Y4Ni3Si in Pmm2, orthorhombic / r2SCAN / energy above hull 30 meV/atom / cohesive energy 4.90 eV/atom / states at Fermi level 0.69 per eV per atom / unenhanced Sommerfeld coefficient 13.04 mJ/(mol K²) / density 5.60 g/cm³
Be4SiO3N2 in I-4m2, tetragonal / r2SCAN, harmonic / ratio of the lowest phonon gap's upper edge to its lower (1 if there is no gap) by r2SCAN 1 / zero-point energy by r2SCAN 116.5 meV per atom / vibrational entropy at 298 K by r2SCAN 69 J/(mol K)
Tl2Sb2O(PO4)2 in P-1, triclinic, element: Tl / r2SCAN, harmonic / ratio of the lowest phonon gap's upper edge to its lower (1 if there is no gap) by r2SCAN 1.05 / zero-point energy by r2SCAN 72.6 meV per atom / vibrational entropy at 298 K by r2SCAN 399 J/(mol K) / mean frequency of Tl's vibrations by r2SCAN 47 cm⁻¹ / mean force constant of Tl by r2SCAN 39 N/m
Nb2V5Mo5 in C2/m, monoclinic / r2SCAN / energy above hull 41 meV/atom / cohesive energy 5.45 eV/atom / states at Fermi level 0.79 per eV per atom / unenhanced Sommerfeld coefficient 22.2 mJ/(mol K²) / density 8.49 g/cm³
YTeO3(NO3) in Cmce, orthorhombic / r2SCAN+rVV10 / vibrational entropy (50 K) 18.9 J/(mol K) / vibrational entropy (100 K) 59.4 J/(mol K) / vibrational entropy (200 K) 131.4 J/(mol K) / vibrational entropy (298 K) 188.1 J/(mol K) / vibrational entropy (600 K) 312.3 J/(mol K) / vibrational entropy (1000 K) 417.6 J/(mol K)
Co3Al in P4/mmm, tetragonal / r2SCAN / energy above hull 16 meV/atom / cohesive energy 4.70 eV/atom / states at Fermi level 0.46 per eV per atom / unenhanced Sommerfeld coefficient 4.32 mJ/(mol K²) / density 7.45 g/cm³
CaIr2Al3 in Cmcm, orthorhombic / r2SCAN / energy above hull 50 meV/atom / cohesive energy 5.34 eV/atom / states at Fermi level 0.40 per eV per atom / unenhanced Sommerfeld coefficient 5.70 mJ/(mol K²) / density 7.72 g/cm³ / formation energy with spin-orbit coupling -0.806 eV/atom
Pd8SiAs2 in C2/m, monoclinic / r2SCAN / energy above hull 21 meV/atom / cohesive energy 4.37 eV/atom / states at Fermi level 0.35 per eV per atom / unenhanced Sommerfeld coefficient 9.1 mJ/(mol K²) / density 10.33 g/cm³
Ba6Si2I3Br in C2/m / r2SCAN+rVV10 / energy above hull 33 meV/atom / cohesive energy 3.76 eV/atom / states at Fermi level 0.15 per eV per atom / unenhanced Sommerfeld coefficient 4.3 mJ/(mol K²) / density 4.40 g/cm³ / formation energy with spin-orbit coupling -1.350 eV/atom
SrHfPd2Al in I-4m2, tetragonal / PBEsol+DMFT / electronic heat capacity coefficient γ 12.395 mJ/(mol K²)
Ta6MnSn2 in P-62m, hexagonal / r2SCAN / energy above hull 119 meV/atom / cohesive energy 6.36 eV/atom / states at Fermi level 0.57 per eV per atom / unenhanced Sommerfeld coefficient 12.06 mJ/(mol K²) / density 14.1 g/cm³ / formation energy with spin-orbit coupling 0.012 eV/atom
CuMnS4 in P21/c / r2SCAN / energy above hull 59 meV/atom / cohesive energy 3.61 eV/atom / states at Fermi level 0.29 per eV per atom / unenhanced Sommerfeld coefficient 4.14 mJ/(mol K²) / density 3.98 g/cm³